Computed values

## åkermanite-type Ba2CoGe2O7
r2SCAN+U results
average Bader charge of Ba: 1.65 e
average Bader charge of Co: 1.37 e
average Bader charge of Ge: 2.40 e
average Bader charge of O: -1.35 e

## NaPbCu2Cl6 (P1, no. 1)
r2SCAN+U+rVV10 results
average Bader charge of Na: 0.89 e
average Bader charge of Pb: 1.36 e
average Bader charge of Cu: 0.85 e
average Bader charge of Cl: -0.66 e